- Bi2Ge2O7 (space group C2/m): r2SCAN volume of the unit cell (Z = 2) 324.5 Å³
- Li2In (space group Cmcm): PBE volume of the unit cell (12 atoms) 225.4 Å³
- Ir3Os3W2 (space group P21/m): PBEsol volume of the unit cell (16 atoms) 229.0 Å³
- LaOSn (space group P4/nmm): r2SCAN volume of the unit cell (Z = 2) 146.6 Å³
- CuH2O8S2 (space group P21/c): r²SCAN+U+rVV10 volume of the unit cell 283.1 Å³, number of formula units Z 2, volume per atom 10.89 Å³
- TaRu3P2 (space group Pmc21): r2SCAN volume of the unit cell (12 atoms) 163.1 Å³
- TmHfS (space group Pnma): r2SCAN volume of the unit cell 260.2 Å³, number of formula units Z 4, volume per atom 21.68 Å³
- CoNiPt2Si4 (space group Pm): MACE-MPA-0 (machine-learned potential) volume of the unit cell 109.2 Å³, number of atoms in the cell 8
- PdRh2 (space group P-3m1): PBEsol volume of the unit cell (Z = 3) 124.5 Å³
- Ge4IrNiPd2 (space group Pm): MACE-MPA-0 (machine-learned potential) volume of the unit cell (8 atoms) 125.3 Å³
- Mg2Ru2O7 (space group I4122): r2SCAN volume of the unit cell 488.4 Å³, number of atoms in the cell 44, volume per atom 11.10 Å³
- GaGe3Ho4 (space group Pmm2): r2SCAN volume of the unit cell (8 atoms) 179.0 Å³, volume per atom 22.37 Å³